Crystal, Space group, Theory, HSE06 high-frequency dielectric constant in the independent-particle approximation, Absorption coefficient α at λ = 248 nm from the HSE06 band structure [per μm]
Ag2In2TeSe3, C2, HSE06 with independent particles, 7.10, 62.36